With r²SCAN+rVV10, we obtain for monoclinic I4PuRb [C2/m] an in-plane mh* of 16 m_e, a density-of-states mass md* for holes of 8.9 m_e, a NV (300 K) of 6.7e+20 cm^-3, an energy separation to the next valence band of the same spin of 0.00 eV and a separation of the valence-band edges of the two spin channels of 0.72 eV.
With r²SCAN+rVV10, we obtain for monoclinic BrIOU [Pc] an in-plane mh* of 12 m_e, a density-of-states mass md* for holes of 8.6 m_e, a NV (300 K) of 6.4e+20 cm^-3, an energy separation to the next valence band of the same spin of 0.00 eV and a separation of the valence-band edges of the two spin channels of 0.41 eV.
Calculations on triclinic Co3Se12Ta4 [P-1] with r²SCAN+rVV10 yield an in-plane mh* of 0.32 m_e, a density-of-states mass md* for holes of 2.2 m_e, a NV (300 K) of 7.9e+19 cm^-3, an energy separation to the next valence band of the same spin of 0.03 eV and a separation of the valence-band edges of the two spin channels of 0.01 eV.